Calculated properties

Crystal  Space group  Method  Calculated E_g (direct) [eV]  Bandgap calculated with spin–orbit coupling (SOC) [eV]
RaCd2P2  P-3m1, #164  HSE06  1.24  1.20